DFT results

cubic Cs4Cl3F in Pm-3m
functional: PET-OMAD-S (machine-learned potential)
unit cell volume: 305.1 Å³
number of atoms in the cell: 8

Cr2TiNbHf2N6 in C2
functional: HSE
unit cell volume (Z = 2): 251.7 Å³
volume per atom: 10.49 Å³

In3GaSb4 in P4/mmm
functional: MS-B86bl
unit cell volume: 216.1 Å³
number of atoms in the cell: 8

Li9AgCd2 in P-1
functional: r2SCAN+rVV10
unit cell volume: 214.0 Å³
number of atoms in the cell: 12

orthorhombic MnUO4 in Imma
functional: r2SCAN+U
unit cell volume (24 atoms): 312.5 Å³
volume per atom: 13.02 Å³

In2AlP2As in P1
functional: GGA-PBEsol
unit cell volume: 146.5 Å³
number of formula units Z: 1

orthorhombic Be2CuScTe4 in Fmm2
functional: SevenNet-0+D3(BJ) (machine-learned potential)
unit cell volume: 819.6 Å³
number of formula units Z: 4

hexagonal CaZnSi in P63/mmc
functional: r²SCAN
unit cell volume: 126.3 Å³
number of atoms in the cell: 6

monoclinic Cd3AsClI2 in Pm
functional: MACE-MPA-0 (machine-learned potential)
unit cell volume (7 atoms): 259.2 Å³

Na2PdH3 in Immm
functional: r2SCANh
unit cell volume (12 atoms): 146.8 Å³

hexagonal In in P6/mmm
functional: GGA-PBE
remark: doubtful
unit cell volume: 84.49 Å³
number of atoms in the cell: 3
volume per atom: 28.16 Å³

TiGeRuO6 in P21/c
functional: r2SCAN+U
unit cell volume: 365.8 Å³
number of formula units Z: 4